Simulation summary

Task: estimate the r²SCAN result for RhPd3 (I4/mmm).
Answer: unit cell volume 118.1 Å³, number of atoms in the cell 8 and volume per atom 14.76 Å³

Task: estimate the PBE result for IrPtSi2 (P2_1/m).
Answer: unit cell volume (Z = 2) 119.4 Å³ and volume per atom 14.92 Å³

Q: What does HSE06 give for Ir4Rh6NiPt3 (P1)?
A: The unit cell volume (14 atoms) is 193.0 Å³ and the volume per atom is 13.79 Å³.

Q: What does PET-OMat-S (machine-learned potential) give for SnGe4SSe4 (Cm)?
A: The unit cell volume (20 atoms) is 485.8 Å³ and the volume per atom is 24.29 Å³.